Computed values

r2SCAN meta-GGA predicts that Cs6K4Pd3Pt2C10 (space group Cm) has a cell volume V of 1364 Å³ and a number of atoms in the cell of 50.
PET-MAD-S 1.6 (machine-learned potential) predicts that the cesium rubidium fluoride CsRbF2 (space group P4/mmm) has a conventional cell volume of 99.77 Å³ and a number of atoms in the cell of 4.
DFT (PBEsol) gives Ba3V2O6 (space group I4/mmm) a cell volume V (Z = 2) of 328.0 Å³.
r2SCAN+rVV10 gives AlO(CO3) (space group Ama2) a unit cell volume of 290.9 Å³, a number of atoms in the cell of 24 and a volume per atom of 12.12 Å³.
MS-PBEl gives intermetallic W2IrRh (space group P4/mmm) a cell volume V (4 atoms) of 58.56 Å³ and a volume per atom of 14.64 Å³.
EAM (force field) gives intermetallic AgCu3 (space group P4/nmm) a cell volume V of 105.3 Å³ and a number of formula units Z of 2.
DFT-LDA predicts that the yttrium scandium indium nitride YScInN3 (space group P3m1) has a volume of the conventional unit cell of 74.49 Å³ and a number of atoms in the cell of 6.
optB86b-vdW gives Ga3Te2S (space group C2/m) a unit cell volume (Z = 4) of 673.4 Å³.
r2SCAN meta-GGA gives InGaOSe2 (space group Cc) (remark: doubtful: it relaxed to a cell whose proportions differ from the given one's by over 8%) a unit-cell volume (Z = 4) of 494.6 Å³ and a volume per atom of 24.73 Å³.
rev-vdW-DF2 predicts that trigonal Se (space group P3221) has a unit-cell volume (3 atoms) of 75.66 Å³.
DFT (PBEsol) predicts that intermetallic Pd4AgGa (space group Cmmm) has a volume of the unit cell (12 atoms) of 176.9 Å³.
r2SCAN meta-GGA predicts that LaGd3O4Cl4 (space group Amm2) has a cell volume of 433.0 Å³ and a number of atoms in the cell of 24.
DFT (PBEsol) predicts that intermetallic BaPd2Sn2 (space group P4/nmm) has a unit-cell volume of 237.4 Å³, a number of atoms in the cell of 10 and a volume per atom of 23.74 Å³.
r2SCAN meta-GGA predicts that the copper gold fluoride CuAuF6 (space group P2_1/c) has a volume of the unit cell of 215.4 Å³ and a number of formula units Z of 2.
DFT (PBEsol) gives NbSiO4 (space group P2) a volume of the unit cell (18 atoms) of 319.6 Å³ and a volume per atom of 17.76 Å³.
rVV10 gives Y5N4 (space group R-3m) a unit cell volume (hexagonal axes) of 459.7 Å³ and a number of formula units Z of 3.
MACE-MPA-0+D3(BJ) (machine-learned potential) predicts that the magnesium zinc oxide Mg5ZnO6 (space group P-4m2) has a volume of the conventional unit cell (Z = 1) of 175.2 Å³.
DFT (PBEsol) predicts that MgZnO2 (space group P3m1) has a cell volume of 47.32 Å³ and a number of atoms in the cell of 4.
DFT (PBE) gives PuNb2Si2Sb2 (space group I4/mmm) a unit cell volume (Z = 2) of 282.4 Å³ and a volume per atom of 20.17 Å³.
DFT (PBEsol) gives intermetallic Mg4IrCu (space group I422) a volume of the conventional unit cell of 214.5 Å³, a number of atoms in the cell of 12 and a volume per atom of 17.87 Å³.
r2SCAN meta-GGA gives the zinc hafnium molybdenum oxide ZnHfMoO6 (space group Pbcn) a unit cell volume of 410.4 Å³, a number of atoms in the cell of 36 and a volume per atom of 11.40 Å³.
DFT (PBEsol) predicts that intermetallic Cd2Zr2Zn (space group I4/mmm) has a unit-cell volume (Z = 2) of 193.4 Å³ and a volume per atom of 19.34 Å³.
DFT (PBEsol) predicts that rock-salt indium nitride (space group Fm-3m) has a volume of the unit cell (8 atoms) of 100.4 Å³.
r2SCAN meta-GGA gives Ba2TiSiP4 (space group Fddd) a cell volume V (64 atoms) of 1687 Å³ and a volume per atom of 26.36 Å³.